Simulation summary

DFT-r2SCAN run on Ba2 Ca1 Sr6 (space group C2/m, no. 12) finished: saturation magnetization = 0.012 T, Fermi-level spin polarization = -21 %
DFT-r2SCAN run on Hf2FeSi (space group Cmcm) finished: saturation magnetization = 0.12 T, Fermi-level spin polarization = 6 %